Simulation summary

Task: estimate the PBEsol+D3(BJ) result for Ca4Bi2O (space group I4/mmm).
Answer: minimum optical phonon frequency ω$_{min}$ at the Γ point (imaginary modes negative) 61.44 cm⁻¹

Task: estimate the HSE06 result for monoclinic Fe$_3$Br$_8$ (space group C2/m, no. 12).
Answer: calculated direct band gap 2.74 eV

Task: estimate the r2SCAN+SOC result for $\mathrm{Nb_{V}}$ in tetragonal Ti$_3$VC$_2$N$_2$ (space group P4/mmm, no. 123) (1 out of 4).
Answer: substitution energy -0.24 eV

Task: estimate the r²SCAN result for tetragonal ThAgAsO (space group P4/nmm, no. 129).
Answer: r2SCAN high-frequency relative permittivity 13.17

Q: What does HSE06 give for cubic FrTlF$_3$ (space group Fm$\bar{3}$m, no. 225)?
A: The calculated bandgap energy is 3.45 eV.

Task: estimate the PBEsol result for orthorhombic Co$_3$Al$_2$B$_2$ (space group Cmmm, no. 65).
Answer: Wulff-averaged surface energy 2.033 J m-2, surface area fraction of the dominant form on the equilibrium crystal shape 41 %, equilibrium morphology flatness 1.04, elongation of the equilibrium morphology 1.08, degree of sphericity of the equilibrium crystal habit 0.93 and energy of formation for a particle 5 nanometres in size -0.297 eV per atom

Task: estimate the r2SCAN+rVV10 shifted to the HSE06 gap result for orthorhombic Tl$_5$PS$_4$Cl$_2$ (space group Amm2, no. 38).
Answer: calculated energy difference ΔE (absorption onset minus band gap) 0.49 eV, threshold energy for direct absorption of 10 per micrometer 3.16 eV, direct absorption coefficient at 589 nm 0.00 per μm and ideal solar cell efficiency for a 0.5 μm thick absorber with direct absorption only 12.2 %

Q: What does r2SCAN + spin-orbit coupling give for tetragonal HfZr$_2$Ni$_4$Sb$_4$ (space group I$\bar{4}$2m, no. 121) (remark: The undoped crystal's own electrons and holes change the coefficient by 10 μV/K or more up to 10¹⁸ per cm³ at 600 K and up to 10¹⁹ at 900 K, and the second set's often at heavier doping and lower temperature too. Those values, of which some even have their sign reversed, hang on the gap, and on giving electrons and holes the same relaxation time. HSE06 gives these bands a gap of 0.82 eV)?
A: The intrinsic conductivity per unit relaxation time (σ/τ) at T = 600 K is 0.0099 ×10¹⁸ per Ω m s and the intrinsic conductivity per unit relaxation time (σ/τ) at T = 900 K is 0.21 ×10¹⁸ per Ω m s.

Q: What does MACE-MPA-0 (machine-learned potential) give for Al2TaC3 (space group P-3m1) (+2% biaxial strain in the (10-10) plane, other dimensions held)?
A: The E(ε) − E(0) is 12.03 meV/atom and the average in-plane stress (tensile positive) is 8.932 GPa.

Task: estimate the r2SCAN+rVV10 result for MgGeF4 (space group C2).
Answer: electric field gradient V$_{zz}$ at Ge -18.6 ×10²¹ V/m², Ge quadrupolar asymmetry parameter η$_Q$ 0.39, magnitude of the Ge quadrupole coupling constant 88.2 MHz and highest NQR transition frequency for Ge 14.5 MHz

Q: What does r2SCAN with HSE06 band edges give for $\mathrm{Ca_{K}}$ in alpha-potassium bifluoride (space group I4/mcm, no. 140) (remark: further charges may be stable)?
A: The PL band width W(300 K) for hole capture by the 0 state is 1.04 eV.

Q: What does r²SCAN give for orthorhombic PrCoAl$_4$ (space group Pmma, no. 51)?
A: The formation energy is -0.50 eV per atom.

Task: estimate the r²SCAN result for Rb2TeO2F4 (space group I4/m) (-2.25% uniaxial strain along [100]) (remark: doubtful: two programs disagree under PBEsol).
Answer: extinction coefficient at 193 nm 0.126

Q: What does r2SCAN+rVV10 give for a tetragonal BaHI(001)/TiO$_2$(100) (P4$_2$/mnm) stack?
A: The work of separation is 0.42 J m-2, the minimum atom–atom distance between film and substrate is 3.03 Å and the interfacial dipole shift is -0.13 eV.

Q: What does HSE06 give for orthorhombic KEuMnO$_3$ (space group Cmcm, no. 63)?
A: The calculated direct band gap is 1.74 eV.

Task: estimate the HSE06 result for $\mathrm{O_{As}}$ in chalcopyrite GaAs$_{0.5}$P$_{0.5}$ (space group I$\bar{4}$2d, no. 122).
Answer: trap level E$_t$ − E$_v$ (+/-) 1.20 eV and trap depth E$_c$ − E$_t$ (+/-) 0.86 eV